formula  space group  method  result
C5H6AgClN2O4  P-1  r2SCAN + spin-orbit coupling  valence spin splitting 0.00 meV; valence spin splitting coefficient α 0.00 eV Å; conduction spin splitting 0.00 meV; conduction spin splitting coefficient α 0.00 eV Å
triclinic C15H18N2  P-1, no. 2  r2SCAN + spin-orbit coupling  valence spin splitting 0.00 meV; valence spin splitting coefficient α 0.00 eV Å; conduction spin splitting 0.00 meV; conduction spin splitting coefficient α 0.00 eV Å
β-Lu2Si2O7  -  r2SCAN + spin-orbit coupling  valence spin splitting 0.00 meV; valence spin splitting coefficient α 0.00 eV Å; conduction spin splitting 0.00 meV; conduction spin splitting coefficient α 0.00 eV Å
monoclinic ZnAl2S4  Pm, no. 6  r2SCAN + spin-orbit coupling  valence spin splitting 0.00 meV; conduction spin splitting 0.00 meV
orthorhombic ZnTe2O5  Pbcn, no. 60  r2SCAN + spin-orbit coupling  valence spin splitting 0.00 meV; valence spin splitting coefficient α 0.00 eV Å; conduction spin splitting 0.00 meV; conduction spin splitting coefficient α 0.00 eV Å
tetragonal KIn4I5  I4/m, no. 87  r2SCAN + spin-orbit coupling  valence spin splitting 0.00 meV; valence spin splitting coefficient α 0.00 eV Å; conduction spin splitting 0.00 meV; conduction spin splitting coefficient α 0.00 eV Å
triclinic C30H32N2  P-1, no. 2  r2SCAN + spin-orbit coupling  valence spin splitting 0.00 meV; valence spin splitting coefficient α 0.00 eV Å; conduction spin splitting 0.00 meV; conduction spin splitting coefficient α 0.00 eV Å
monoclinic NaSi2BO6  C2/c, no. 15  r2SCAN + spin-orbit coupling  valence spin splitting 0.00 meV; valence spin splitting coefficient α 0.00 eV Å; conduction spin splitting 0.00 meV; conduction spin splitting coefficient α 0.00 eV Å
monoclinic TlNb2PS10  Pc, no. 7  r2SCAN + spin-orbit coupling  valence spin splitting 4 meV; conduction spin splitting 14 meV
trigonal BaSr2Bi2  P-3m1, no. 164  r2SCAN + spin-orbit coupling  valence spin splitting 0.00 meV; valence spin splitting coefficient α 0.00 eV Å; conduction spin splitting 0.00 meV; conduction spin splitting coefficient α 0.00 eV Å
Sr2InSbSe5  Cmc21  r2SCAN + spin-orbit coupling  valence spin splitting 12 meV; conduction spin splitting 0.00 meV; conduction spin splitting coefficient α 0.18 eV Å
ThH2I2  R-3m  r2SCAN + spin-orbit coupling  valence spin splitting 0.00 meV; valence spin splitting coefficient α 0.00 eV Å; conduction spin splitting 0.00 meV; conduction spin splitting coefficient α 0.00 eV Å
triclinic Cs2As2O5  P1, no. 1  r2SCAN + spin-orbit coupling  valence spin splitting 0.00 meV; conduction spin splitting 0.00 meV
BaAuSF  Cmme  r2SCAN + spin-orbit coupling  valence spin splitting 0.00 meV; valence spin splitting coefficient α 0.00 eV Å; conduction spin splitting 0.00 meV; conduction spin splitting coefficient α 0.00 eV Å
trigonal SrRhCuH6  P312, no. 149  r2SCAN + spin-orbit coupling  valence spin splitting 37 meV; conduction spin splitting 33 meV
cubic Fr2NaInBr6  Fm-3m, no. 225  r2SCAN + spin-orbit coupling  valence spin splitting 0.00 meV; valence spin splitting coefficient α 0.00 eV Å; conduction spin splitting 0.00 meV; conduction spin splitting coefficient α 0.00 eV Å
tetragonal In2GeIBrCl2  I4mm, no. 107  r2SCAN + spin-orbit coupling  valence spin splitting 0.00 meV; valence spin splitting coefficient α 0.07 eV Å; conduction spin splitting 0.00 meV
C13H15ClMoO3  P-1  r2SCAN + spin-orbit coupling  valence spin splitting 0.00 meV; valence spin splitting coefficient α 0.00 eV Å; conduction spin splitting 0.00 meV; conduction spin splitting coefficient α 0.00 eV Å
monoclinic Rb3ZrS3  C2/m, no. 12  r2SCAN + spin-orbit coupling  valence spin splitting 0.00 meV; valence spin splitting coefficient α 0.00 eV Å; conduction spin splitting 0.00 meV; conduction spin splitting coefficient α 0.00 eV Å
rhombohedral Ca3HgBr8  R-3m, no. 166  r2SCAN + spin-orbit coupling  valence spin splitting 0.00 meV; valence spin splitting coefficient α 0.00 eV Å; conduction spin splitting 0.00 meV; conduction spin splitting coefficient α 0.00 eV Å
Tl4GeS4  Cc  r2SCAN + spin-orbit coupling  valence spin splitting 26 meV; valence spin splitting coefficient α 0.11 eV Å; conduction spin splitting 67 meV
pyrargyrite (Ag3SbS3)  -  r2SCAN + spin-orbit coupling  valence spin splitting 0.00 meV; conduction spin splitting 7 meV; conduction spin splitting coefficient α 0.30 eV Å
Ba3In2MoO9  Immm  r2SCAN + spin-orbit coupling  valence spin splitting 0.00 meV; valence spin splitting coefficient α 0.00 eV Å; conduction spin splitting 0.00 meV; conduction spin splitting coefficient α 0.00 eV Å
rhombohedral TlCaSeI  R3m, no. 160  r2SCAN + spin-orbit coupling  valence spin splitting 10 meV; valence spin splitting coefficient α 0.22 eV Å; conduction spin splitting 510 meV
C28H26N2Te2  P-1  r2SCAN + spin-orbit coupling  valence spin splitting 0.00 meV; valence spin splitting coefficient α 0.00 eV Å; conduction spin splitting 0.00 meV; conduction spin splitting coefficient α 0.00 eV Å
Cs3AuH4  Imm2  r2SCAN + spin-orbit coupling  valence spin splitting 6 meV; conduction spin splitting 8 meV; conduction spin splitting coefficient α 0.29 eV Å
monoclinic Ba2SrSb2  P2_1/c, no. 14  r2SCAN + spin-orbit coupling  valence spin splitting 0.00 meV; valence spin splitting coefficient α 0.00 eV Å; conduction spin splitting 0.00 meV; conduction spin splitting coefficient α 0.00 eV Å
tetragonal Rb2AsOF5  I4mm, no. 107  r2SCAN + spin-orbit coupling  valence spin splitting 0.00 meV; conduction spin splitting 0.00 meV
triclinic C18H12BrN5O  P-1, no. 2  r2SCAN + spin-orbit coupling  valence spin splitting 0.00 meV; valence spin splitting coefficient α 0.00 eV Å; conduction spin splitting 0.00 meV; conduction spin splitting coefficient α 0.00 eV Å
orthorhombic CaYGa3O7  Cmm2, no. 35  r2SCAN + spin-orbit coupling  valence spin splitting 0.00 meV; conduction spin splitting 0.00 meV
La4O4ICl3  P4mm  r2SCAN + spin-orbit coupling  valence spin splitting 0.00 meV; conduction spin splitting 0.00 meV
Tl3MoO3F3  R3  r2SCAN + spin-orbit coupling  valence spin splitting 0.00 meV; conduction spin splitting 260 meV